First-principles data

With r²SCAN, we obtain for the Y-Co-Ru-Ga compound Y$_{2}$CoRuGa$_{2}$ [#26] a calculated band gap of 0.00 eV.

Calculations on CH2N4 [P1] with HSE12s yield a calculated band gap of 6.58 eV.